DFT results

PET-OMat-S (machine-learned potential) gives a B_{i}^0 center in CoNiInSb (Pmma) (32-atom supercell, referenced to the pure elements) a defect formation enthalpy ΔH_f of 1.07 eV.
GGA-PBEsol gives Mg6B2N (P-6m2) a bulk modulus K of 62 GPa.
GGA-PBEsol predicts that Al2Si2O7 (C2/m) has a ΔH_f of -2.92 eV atom⁻¹. In experiments on Al2Si2O7 (metakaolinite), the formation enthalpy is -792.7 kcal/mol (298 K).
r2SCAN+rVV10 gives La4BiSe3 (I4/mmm) a R at λ = 450 nm of 23 %, a R at λ = 550 nm of 23 %, a R at λ = 633 nm of 20 % and a R at λ = 650 nm of 18 %.
r2SCAN meta-GGA predicts that RbBe2(BO3)F2 (RBBF) (R-3c) has an E_above_hull of 0.0 meV per atom, a crystal binding energy relative to isolated atoms of 5.80 eV atom⁻¹ and a ρ of 2.95 g cm⁻³.
r2SCAN+rVV10 gives a Hf(0001) (P63/mmc)/AlGa3N4(010) (Cm) [wurtzite (11-20)] stack a shortest nearest-neighbor distance across the interface of 2.13 angstrom and an interfacial dipole shift of 0.79 eV.
r2SCAN meta-GGA predicts that CaIr3Ga2 (P6/mmm) has a worst-axis ρ_0λ of 16.8 ×10⁻¹⁶ Ω m².
MACE-MPA-0 (machine-learned potential) gives MnHfO3 (R-3) (in the MnPtO3 lattice) (remark: without LO-TO splitting) a highest optical phonon frequency at Γ of 644 cm-1.
r2SCAN meta-GGA predicts that Sc5Ru4Ge (P4/mmm) has a single-crystal elastic constant C11 of 244 GPa, a single-crystal elastic constant C12 of 86.7 GPa, a single-crystal elastic constant C13 of 91.1 GPa, a single-crystal elastic constant C33 of 215 GPa, a single-crystal elastic constant C44 of 52.9 GPa and a single-crystal elastic constant C66 of 51.7 GPa.
r2SCAN+rVV10 predicts that PbSnGe2Te4 (Cm) has a ΔH_f of -0.19 eV atom⁻¹.
r2SCAN+rVV10 gives Y6IrCl10 (P-1) a distance between the nearest yttrium and iridium atoms of 2.62 angstrom and a distance between the nearest yttrium and chlorine atoms of 2.66 angstrom.
r2SCAN+rVV10 gives Fr2NaCmI6 (Fm-3m) a size of the spin moment μ_S per curium atom with spin-orbit interaction included of 6.64 μ_B and a total spin magnetic moment with spin-orbit coupling of 6.84 μB per formula unit.